First-principles data

r2SCAN run on Ag3S8V4 [#8] finished: d ln μ/d ln V of the magnetic moment μ = 0.40, incompressibility K = 71.4 GPa
r2SCAN run on Fe2NiCuN [P4/mmm] finished: d ln μ/d ln V of the magnetic moment μ = 0.58, incompressibility K = 194 GPa
r2SCAN run on Nb2SnV [#131] finished: d ln μ/d ln V of the magnetic moment μ = 2.30, incompressibility K = 151 GPa
r2SCAN run on CuInNi4 [#216] finished: d ln μ/d ln V of the magnetic moment μ = 3.03, incompressibility K = 167 GPa